DFT results

## orthorhombic Sr4AsNTe in Cmcm, orthorhombic
r²SCAN with spin–orbit coupling results
remark: The undoped crystal's own electrons and holes change the coefficient by 10 μV/K or more up to 10¹⁹ per cm³ at 900 K, and the second set's often at heavier doping and lower temperature too. Those values hang on the gap, and on giving electrons and holes the same relaxation time. r2SCAN usually makes a gap too narrow. HSE06 gives these bands a gap of 1.13 eV
intrinsic a-axis thermopower at 600 K: -133 μV K⁻¹
intrinsic a-axis thermopower at 900 K: -84 μV K⁻¹
Seebeck coefficient S_b of the undoped material at 600 K: -354 μV K⁻¹
Seebeck coefficient S_b of the undoped material at 900 K: -313 μV K⁻¹
intrinsic Seebeck coefficient along the c axis at 600 K: -128 μV K⁻¹
intrinsic Seebeck coefficient along the c axis at 900 K: -79 μV K⁻¹

## orthorhombic CaAgSb in Pnma, orthorhombic
r²SCAN with spin–orbit coupling results
remark: The undoped crystal's own electrons and holes change the coefficient by 10 μV/K or more up to 10¹⁸ per cm³ at 300 K, up to 10¹⁹ at 600 K and up to 10¹⁹ at 900 K, and the second set's often at heavier doping and lower temperature too. Those values hang on the gap, and on giving electrons and holes the same relaxation time. r2SCAN usually makes a gap too narrow. HSE06 gives these bands a gap of 0.33 eV
intrinsic Seebeck coefficient along the c axis at 900 K: -90 μV K⁻¹

## Cu2InGaO4 in P-3m1
r²SCAN with spin–orbit coupling results
remark: The undoped crystal's own electrons and holes change the coefficient by 10 μV/K or more up to 10¹⁸ per cm³ at 600 K and up to 10¹⁹ at 900 K, and the second set's often at heavier doping and lower temperature too. Those values, of which some even have their sign reversed, hang on the gap, and on giving electrons and holes the same relaxation time. r2SCAN usually makes a gap too narrow. HSE06 gives these bands a gap of 1.86 eV
intrinsic a-axis thermopower at 600 K: -322 μV K⁻¹
intrinsic a-axis thermopower at 900 K: -188 μV K⁻¹
intrinsic Seebeck coefficient along the c axis at 600 K: -599 μV K⁻¹
intrinsic Seebeck coefficient along the c axis at 900 K: -409 μV K⁻¹

## tetragonal ordered Cd0.5Zn0.5SiAs2 in I-4, tetragonal
HSE06 with spin–orbit coupling results
intrinsic a-axis thermopower at 900 K: -460 μV K⁻¹
intrinsic Seebeck coefficient along the c axis at 900 K: -290 μV K⁻¹